First-principles data

Calculations on Fd-3m TiW(100) [bcc (100)] on Pnma MgB4(101) with r²SCAN+rVV10 with HSE06 band edges (remark: this method failed a lab check: a barrier's change between two metals on one substrate) yield an electron Schottky barrier of 0.411 eV and a hole Schottky barrier of 0.263 eV.
Calculations on the Pt₂Si/c-BN(001) metal-semiconductor junction with r²SCAN with HSE06 band edges (remark: this method failed its lab check) yield an electron Schottky barrier of 3.62 eV and a hole Schottky barrier of 2.16 eV.